First-principles data

Crystal & Symmetry & Method & Wire-grid extinction ratio (ER) at λ = 365 nm [dB] & Pass-axis transmittance of the wire grid at 365 nm [%] \\
\hline
ZnInGeAs$_3$ & I-42d & Meep, on r²SCAN with the gap of HSE06 & 25.1 & 66 \\
Re$_3$N & P-6m2 & Meep, on r²SCAN+rVV10 & 52.8 & 55 \\